Calculated properties

Crystal, Symmetry, System, Theory, Remark, Photoluminescence linewidth at 300 K for recombination of a valence-band hole with the defect in charge state +1 [eV]
SrHfO3, Pnma, "O vacancy, site 4c at 0.48 0.25 0.57", r2SCAN with HSE06 band edges, further charges may be stable, 0.61